First-principles data

intermetallic Pt2Al3 (P-3m1, #164)
functional: PET-OMat-S (machine-learned potential)
unit cell volume: 81.41 Å³
number of formula units Z: 1

lead cadmium selenide (PbCdSe2) (R-3m, #166)
functional: PET-OMAD-S (machine-learned potential)
unit cell volume (hexagonal axes): 302.2 Å³
number of atoms in the cell: 12

intermetallic Ag2CuAl2 (C2/m, #12)
functional: PET-OMat-S (machine-learned potential)
unit cell volume: 155.7 Å³
number of formula units Z: 2

intermetallic La2Ir2Zn (Immm, #71)
functional: PBEsol
unit cell volume (Z = 2): 213.1 Å³